Calculated properties

trigonal BaHf(PO4)2 (P-3m1); HSE06 hybrid DFT; electronic permittivity 2.74; refractive index 1.66; birefringence 0.005; reflectance below the gap 0.061; electronic polarisability 15.8 Å³ per formula unit